Calculated properties

r²SCAN+rVV10 run on LaY₄As₅ (space group #12) finished: per-atom electron population of the occupied La(5d) states = 2.0, per-atom electron population of the occupied La(4f) states = 0.2, centroid of the occupied La 4f PDOS (EF = 0) = -1.51 eV, per-atom electron population of the occupied Y(4d) states = 1.9, per-atom electron population of the occupied As(4s) states = 1.5, centroid of the occupied As 4s PDOS (EF = 0) = -10.15 eV
r²SCAN run on Zr3Ni8Ga (space group R3m) finished: per-atom electron population of the occupied Ga(4p) states = 2.6, centroid of the occupied Ga 4p PDOS (EF = 0) = -3.74 eV
r²SCAN+U+rVV10 run on RbCuAuBr6 (space group P1) finished: per-atom electron population of the occupied Rb(4p) states = 6.0, rubidium 4p band centre (filled states only, valence band top at zero) = -9.53 eV, per-atom electron population of the occupied Cu(3d) states = 9.5, copper 3d band centre (filled states only, valence band top at zero) = -3.42 eV, per-atom electron population of the occupied Au(5d) states = 9.2, gold 5d band centre (filled states only, valence band top at zero) = -3.98 eV
r²SCAN run on Ba9PdPt3 (space group P21/m) finished: per-atom electron population of the occupied Ba(5p) states = 6.0, centroid of the occupied Ba 5p PDOS (EF = 0) = -14.29 eV, per-atom electron population of the occupied Pd(4d) states = 9.7, centroid of the occupied Pd 4d PDOS (EF = 0) = -2.39 eV, per-atom electron population of the occupied Pt(5d) states = 9.5, centroid of the occupied Pt 5d PDOS (EF = 0) = -2.98 eV
r²SCAN run on Pu(BH₄)₂ (space group #166) finished: per-atom electron population of the occupied H(1s) states = 0.9, centroid of the occupied H 1s PDOS (EF = 0) = -7.20 eV
r²SCAN run on Sc₂Mo₄Al₃C₃ (space group #63) finished: per-atom electron population of the occupied Sc(3d) states = 1.8, centroid of the occupied Sc 3d PDOS (EF = 0) = -2.31 eV, per-atom electron population of the occupied Mo(4d) states = 5.2, centroid of the occupied Mo 4d PDOS (EF = 0) = -3.25 eV, per-atom electron population of the occupied Al(3p) states = 2.4, centroid of the occupied Al 3p PDOS (EF = 0) = -3.21 eV
r²SCAN run on ZrGaH (space group #62) finished: per-atom electron population of the occupied H(1s) states = 1.0, centroid of the occupied H 1s PDOS (EF = 0) = -6.28 eV
r²SCAN run on Au2InAl (space group P21/m) finished: per-atom electron population of the occupied Au(5d) states = 9.6, centroid of the occupied Au 5d PDOS (EF = 0) = -5.34 eV, per-atom electron population of the occupied In(5s) states = 1.3, centroid of the occupied In 5s PDOS (EF = 0) = -5.22 eV, per-atom electron population of the occupied In(5p) states = 2.0, centroid of the occupied In 5p PDOS (EF = 0) = -3.89 eV
r²SCAN run on CuRh₅Se₈ (space group #216) finished: per-atom electron population of the occupied Cu(3d) states = 9.7, centroid of the occupied Cu 3d PDOS (EF = 0) = -2.75 eV, per-atom electron population of the occupied Rh(4d) states = 8.0, centroid of the occupied Rh 4d PDOS (EF = 0) = -2.77 eV, per-atom electron population of the occupied Se(4p) states = 4.3, centroid of the occupied Se 4p PDOS (EF = 0) = -4.04 eV
r²SCAN run on La2Rh3AgAs4 (space group P-4m2) finished: per-atom electron population of the occupied Ag(4d) states = 9.7, centroid of the occupied Ag 4d PDOS (EF = 0) = -5.42 eV, per-atom electron population of the occupied As(4s) states = 1.6, centroid of the occupied As 4s PDOS (EF = 0) = -11.72 eV, per-atom electron population of the occupied As(4p) states = 3.5, centroid of the occupied As 4p PDOS (EF = 0) = -3.95 eV
r²SCAN run on ordered Ag₃In₀.₂Al₀.₈ (space group #123) finished: per-atom electron population of the occupied Ag(4d) states = 9.8, centroid of the occupied Ag 4d PDOS (EF = 0) = -5.26 eV, per-atom electron population of the occupied In(5s) states = 1.4, centroid of the occupied In 5s PDOS (EF = 0) = -6.07 eV, per-atom electron population of the occupied In(5p) states = 2.6, centroid of the occupied In 5p PDOS (EF = 0) = -3.41 eV
r²SCAN+rVV10 run on C₃H₂AgN₃O₂ (space group #14) finished: per-atom electron population of the occupied N(2p) states = 3.5, nitrogen 2p band centre (filled states only, valence band top at zero) = -5.48 eV, per-atom electron population of the occupied H(1s) states = 0.5, hydrogen 1s band centre (filled states only, valence band top at zero) = -8.65 eV
r²SCAN run on Mg₁₆PdAl₁₂ (space group #8) finished: per-atom electron population of the occupied Pd(4d) states = 9.5, centroid of the occupied Pd 4d PDOS (EF = 0) = -3.66 eV, per-atom electron population of the occupied Al(3p) states = 3.0, centroid of the occupied Al 3p PDOS (EF = 0) = -3.25 eV
r²SCAN run on Rb₄CdV₅O₁₅Cl (space group #75) finished: per-atom electron population of the occupied O(2p) states = 4.8, oxygen 2p band centre (filled states only, valence band top at zero) = -2.01 eV, per-atom electron population of the occupied Cl(3p) states = 5.7, chlorine 3p band centre (filled states only, valence band top at zero) = -0.66 eV
r²SCAN+U run on Ba2YCo2F11 (space group P32) finished: per-atom electron population of the occupied F(2p) states = 5.7, fluorine 2p band centre (filled states only, valence band top at zero) = -3.51 eV
r²SCAN run on Hf₂CoSn₂ (space group #12) finished: per-atom electron population of the occupied Sn(5p) states = 3.0, centroid of the occupied Sn 5p PDOS (EF = 0) = -3.39 eV
r²SCAN+rVV10 run on C₁₃H₁₉NO₅ (space group #4) finished: per-atom electron population of the occupied C(2p) states = 2.7, carbon 2p band centre (filled states only, valence band top at zero) = -4.94 eV, per-atom electron population of the occupied H(1s) states = 0.7, hydrogen 1s band centre (filled states only, valence band top at zero) = -5.23 eV, per-atom electron population of the occupied O(2p) states = 4.5, oxygen 2p band centre (filled states only, valence band top at zero) = -3.53 eV
r²SCAN+rVV10 run on C₁₆H₁₄Cu₂I₂S₂ (space group #2) finished: per-atom electron population of the occupied Cu(3d) states = 9.8, copper 3d band centre (filled states only, valence band top at zero) = -1.35 eV, per-atom electron population of the occupied C(2p) states = 3.1, per-atom electron population of the occupied H(1s) states = 0.7, hydrogen 1s band centre (filled states only, valence band top at zero) = -6.68 eV, per-atom electron population of the occupied S(3p) states = 4.0
r²SCAN run on Y₂PSe (space group #166) finished: per-atom electron population of the occupied Y(4d) states = 2.0, per-atom electron population of the occupied P(3p) states = 4.0, centroid of the occupied P 3p PDOS (EF = 0) = -3.41 eV, per-atom electron population of the occupied Se(4p) states = 4.7, centroid of the occupied Se 4p PDOS (EF = 0) = -4.71 eV
r²SCAN+rVV10 run on Na₄SnSe₄ (space group #114) finished: per-atom electron population of the occupied Sn(5s) states = 1.2, tin 5s band centre (filled states only, valence band top at zero) = -7.52 eV, per-atom electron population of the occupied Sn(5p) states = 2.1, per-atom electron population of the occupied Se(4p) states = 4.9, selenium 4p band centre (filled states only, valence band top at zero) = -1.44 eV
r²SCAN+rVV10 run on C₉H₁₂CuN₄O₄ (space group #2) finished: per-atom electron population of the occupied N(2p) states = 3.6, nitrogen 2p band centre (filled states only, valence band top at zero) = -4.79 eV, per-atom electron population of the occupied H(1s) states = 0.6, hydrogen 1s band centre (filled states only, valence band top at zero) = -5.92 eV
r²SCAN run on Nb4Co2In5 (space group P2/m) finished: per-atom electron population of the occupied Nb(4d) states = 4.4, centroid of the occupied Nb 4d PDOS (EF = 0) = -2.38 eV, per-atom electron population of the occupied Co(3d) states = 7.7, centroid of the occupied Co 3d PDOS (EF = 0) = -2.57 eV, per-atom electron population of the occupied In(5s) states = 1.0, centroid of the occupied In 5s PDOS (EF = 0) = -6.26 eV
r²SCAN run on Ce2TaNbN6 (space group P21/c) finished: per-atom electron population of the occupied Nb(4d) states = 2.7, niobium 4d band centre (filled states only, valence band top at zero) = -3.75 eV, per-atom electron population of the occupied N(2p) states = 4.0, nitrogen 2p band centre (filled states only, valence band top at zero) = -2.66 eV
r²SCAN+U+rVV10 run on TlFeScCl₆ (space group #5) finished: per-atom electron population of the occupied Cl(3p) states = 5.5, chlorine 3p band centre (filled states only, valence band top at zero) = -2.58 eV